According to PBEsol, La2ScTl9 intermetallic (space group P-3m1) has a conventional cell volume (12 atoms) of 317.3 Å³.
At the r²SCAN level, Gd2Pt2Cd intermetallic (space group P4/mbm) shows a conventional cell volume of 223.9 Å³, a number of formula units Z of 2 and a volume per atom of 22.39 Å³.
At the r²SCAN level, vanadium chromium carbide (V4CrC4) (space group I4/m) shows a conventional cell volume (18 atoms) of 178.4 Å³.
According to r2SCAN+rVV10, potassium magnesium hydride (K4MgH6) (space group R-3c) has a conventional cell volume (hexagonal axes) of 1183 Å³, a number of formula units Z of 6 and a volume per atom of 17.92 Å³.
At the GFN1-xTB (tight binding) level, GeSi11 (space group P3m1) shows a conventional cell volume of 266.3 Å³, a number of atoms in the cell of 12 and a volume per atom of 22.19 Å³.
According to r2SCAN+U, SrMn4O5 (space group C2/c) has a conventional cell volume (Z = 4) of 588.0 Å³.
According to PBEsol, zinc hafnium titanium nitride (Zn2HfTiN4) (space group Cc) has a conventional cell volume of 359.7 Å³ and a number of atoms in the cell of 32.
According to r²SCAN, potassium scandium chloride (K3ScCl6) (space group Fm-3m) has a conventional cell volume (40 atoms) of 1252 Å³ and a volume per atom of 31.31 Å³.
At the PET-MAD-S 1.6 (machine-learned potential) level, calcium lanthanum gallium silicide (CaLaGaSi) (space group Amm2) shows a conventional cell volume of 208.4 Å³ and a number of atoms in the cell of 8.
According to PBEsol, GaAlSeS2 (space group Cm) has a conventional cell volume (20 atoms) of 396.2 Å³ and a volume per atom of 19.81 Å³.
At the PBEsol level, MgPd5Al2 intermetallic (space group I4/mmm) shows a conventional cell volume of 232.0 Å³ and a number of formula units Z of 2.
According to r²SCAN, BeB6C (space group C2/m) has a conventional cell volume of 226.2 Å³ and a number of atoms in the cell of 32.
According to HISS, Nb3W6Ta2Mo intermetallic (space group Immm) has a conventional cell volume (Z = 2) of 393.4 Å³ and a volume per atom of 16.39 Å³.
At the PET-MAD-S 1.6 (machine-learned potential) level, AgLaPtAu intermetallic (space group R3m) shows a conventional cell volume (hexagonal axes, 12 atoms) of 268.1 Å³.
At the SevenNet-l3i5 (machine-learned potential) level, Ca2SnO4 (calcium orthostannate) (space group I4/mmm) shows a conventional cell volume of 198.8 Å³, a number of formula units Z of 2 and a volume per atom of 14.20 Å³.
According to r2SCAN+rVV10, sylvanite (AgAuTe4) has a conventional cell volume (Z = 2) of 340.3 Å³ and a volume per atom of 28.36 Å³.
According to HSE06, AgGaTeSe (space group Cc) has a conventional cell volume (Z = 4) of 446.6 Å³ and a volume per atom of 27.91 Å³.
According to r²SCAN, Ca2Ag2SiO5 (space group Ama2) has a conventional cell volume (160 atoms) of 2451 Å³ and a volume per atom of 15.32 Å³.
According to r2SCAN+rVV10, cesium silver telluride (CsAgTe) (space group Pmma) has a conventional cell volume of 237.1 Å³ and a number of atoms in the cell of 6.
At the r2SCAN+rVV10 level, magnesium mercury telluride (MgHg2Te3) (space group Cmc2_1) shows a conventional cell volume (24 atoms) of 822.7 Å³.
According to r²SCAN, GeC7 (space group P-43m) has a conventional cell volume of 57.71 Å³ and a number of atoms in the cell of 8.
According to PET-OMat-S (machine-learned potential), magnesium cadmium zinc telluride (Mg2CdZn3Te6) (space group P3m1) has a conventional cell volume (12 atoms) of 387.3 Å³.
At the PBEsol level, Pd3Ga intermetallic (space group Pm-3m) shows a conventional cell volume (4 atoms) of 57.48 Å³ and a volume per atom of 14.37 Å³.
According to PBE, cerium gold silicide (CeAu4Si2) (space group Cmmm) has a conventional cell volume (14 atoms) of 267.2 Å³.